silver(100)/SrTiN2(001) by r2SCAN+rVV10 with HSE06 band edges (remark: this method failed a lab check: a barrier's change between two metals on one substrate) => electron barrier 0.835 eV, hole barrier 1.08 eV
aluminum nitride (000-1)–Yb3Ge5 interface by r2SCAN with HSE06 band edges (remark: this method failed its lab check) => electron barrier 3.42 eV, hole barrier 2.19 eV
aluminum(100)/palladium thiophosphate (0001) by r2SCAN+rVV10 with HSE06 band edges (remark: this method failed a lab check: a barrier's change between two metals on one substrate) => electron barrier 0.488 eV, hole barrier 2.04 eV
Pm-3n Mo3Ge(100) on Pca21 ZrO2(110), fit 3 by r2SCAN+rVV10 with HSE06 band edges (remark: this method failed a lab check: a barrier's change between two metals on one substrate) => electron barrier 1.33 eV, hole barrier 4.17 eV